Calculated properties

- V3Al (space group P6_3/mmc): PBEsol cell volume V (8 atoms) 109.7 Å³, volume per atom 13.71 Å³
- hcp Zn: SevenNet-l3i5 (machine-learned potential) unit cell volume (2 atoms) 30.96 Å³
- GaAlAsN (space group R3m): PBEsol volume of the conventional unit cell (hexagonal axes, 24 atoms) 390.0 Å³, volume per atom 16.25 Å³
- LaIr2Ge2 (space group I4/mmm): r²SCAN cell volume (10 atoms) 187.3 Å³
- TiGe3N5 (space group R-3m): r²SCAN cell volume V (hexagonal axes, 108 atoms) 1236 Å³
- Cs4CuGaPo4 (space group I222): r²SCAN+rVV10 volume of the unit cell (Z = 2) 888.2 Å³, volume per atom 44.41 Å³
- La2S3 (space group R-3c): WC cell volume V (hexagonal axes, 30 atoms) 866.5 Å³, volume per atom 28.88 Å³
- SrPdCl4 (space group I4/mcm): r²SCAN unit cell volume 612.7 Å³, number of atoms in the cell 24
- BiVSe4 (space group Pnna): PBEsol unit cell volume (24 atoms) 561.7 Å³
- Mo: PBEsol volume of the unit cell 30.70 Å³, number of atoms in the cell 2, volume per atom 15.35 Å³
- SiC (space group Cm): r²SCAN volume of the conventional unit cell (Z = 6) 126.5 Å³, volume per atom 10.54 Å³
- B2 SrO: r²SCANh volume of the conventional unit cell (2 atoms) 29.90 Å³, volume per atom 14.95 Å³
- BaSrFeH6 (space group F-43m): SevenNet-0 (machine-learned potential) volume of the conventional unit cell 467.6 Å³, number of formula units Z 4
- GeBi2Se2Te2 (space group I-4m2): r²SCAN conventional cell volume 421.2 Å³, number of atoms in the cell 14
- Zn3MoO6 (space group R3): r²SCAN unit cell volume (hexagonal axes) 323.4 Å³, number of formula units Z 3
- ordered Ge0.75Si1.25C (space group Pm): PBE unit cell volume 165.4 Å³, number of atoms in the cell 12